crystal & symmetry & method & result & lab value \\
\hline
MgO6RuSr2 & R-3 & r2SCAN meta-GGA & convex hull distance ΔE_hull 0.0 meV atom⁻¹; crystal binding energy relative to isolated atoms 5.24 eV atom⁻¹; DOS(EF) 0.37 per eV per atom; unenhanced Sommerfeld coefficient γ 8.7 mJ/(mol K²); volumetric mass density 5.44 g/cc & - \\
La6MgZn3 & P21/m & r2SCAN meta-GGA & convex hull distance ΔE_hull 33 meV atom⁻¹; crystal binding energy relative to isolated atoms 3.18 eV atom⁻¹; DOS(EF) 0.94 per eV per atom; unenhanced Sommerfeld coefficient γ 22.1 mJ/(mol K²); volumetric mass density 6.03 g/cc & - \\
C2NiPa2 & I4/mmm & r2SCAN meta-GGA & convex hull distance ΔE_hull 0.0 meV atom⁻¹; crystal binding energy relative to isolated atoms 7.08 eV atom⁻¹; DOS(EF) 0.46 per eV per atom; unenhanced Sommerfeld coefficient γ 5.40 mJ/(mol K²); volumetric mass density 11.79 g/cc; formation energy with SOC -0.583 eV atom⁻¹ & - \\
Ag2Y2Zn15 & R-3m & r2SCAN meta-GGA & convex hull distance ΔE_hull 0.0 meV atom⁻¹; crystal binding energy relative to isolated atoms 2.17 eV atom⁻¹; DOS(EF) 0.34 per eV per atom; unenhanced Sommerfeld coefficient γ 15.4 mJ/(mol K²); volumetric mass density 7.59 g/cc & - \\
Ba4MgSr3 & P4/mmm & r2SCAN meta-GGA & convex hull distance ΔE_hull 16 meV atom⁻¹; crystal binding energy relative to isolated atoms 1.92 eV atom⁻¹; DOS(EF) 0.79 per eV per atom; unenhanced Sommerfeld coefficient γ 14.88 mJ/(mol K²); volumetric mass density 3.03 g/cc & - \\
CuZn2 & Cmcm & r2SCAN meta-GGA & convex hull distance ΔE_hull 34 meV atom⁻¹; crystal binding energy relative to isolated atoms 2.36 eV atom⁻¹; DOS(EF) 0.24 per eV per atom; unenhanced Sommerfeld coefficient γ 1.71 mJ/(mol K²); volumetric mass density 8.27 g/cc & CuZn2 (danbaite, cubic): density 7.36 g/cm³ (calculated from cell, X-ray) \\
Sr4InBi & Pmmn & r2SCAN meta-GGA & convex hull distance ΔE_hull 54 meV atom⁻¹; crystal binding energy relative to isolated atoms 2.63 eV atom⁻¹; DOS(EF) 0.11 per eV per atom; unenhanced Sommerfeld coefficient γ 1.50 mJ/(mol K²); volumetric mass density 4.96 g/cc; formation energy with SOC -0.641 eV atom⁻¹ & - \\
CaGa2Y & Fm-3m & r2SCAN meta-GGA & convex hull distance ΔE_hull 101 meV atom⁻¹; crystal binding energy relative to isolated atoms 3.52 eV atom⁻¹; DOS(EF) 0.45 per eV per atom; unenhanced Sommerfeld coefficient γ 4.24 mJ/(mol K²); volumetric mass density 4.78 g/cc & - \\